[r²SCAN+rVV10] La5Cu4Zn in P4/mmm, No. 123, (101) surface, 14.1 Å film: electronic DOS in a window of about ±0.2 eV centered on the Fermi energy = 0.790 states/eV per atom